First-principles data

SrMg2Ga2 [I4/mmm] by DFT-PBEsol -> unit cell volume 235.5 Å³, number of formula units Z 2
Pd2AuZn6 [P-62m] by r²SCAN+SOC -> unit cell volume (Z = 1) 132.0 Å³
orthorhombic Cr2Mo3O12 [Pbcn] by r²SCAN+U -> cell volume 1091 Å³, number of atoms in the cell 68, volume per atom 16.05 Å³
RaAlGeH [Pmn2$_{1}$] by r²SCANh -> cell volume (Z = 2) 182.6 Å³, volume per atom 22.83 Å³
A15 Nb$_{3}$Sn [Pm$\bar{3}$n] by DFT-HSE06 -> unit cell volume 147.7 Å³, number of atoms in the cell 8
BaPd$_{3}$Te$_{2}$ [C2/m] by DFT-r2SCAN -> cell volume V (24 atoms) 587.0 Å³
V2TiSiC4 [P3m1] by DFT-PBEsol -> cell volume 90.76 Å³, number of atoms in the cell 8
V$_{2}$Pd$_{2}$C [R$\bar{3}$m] by DFT-r2SCAN -> cell volume (hexagonal axes, 15 atoms) 185.4 Å³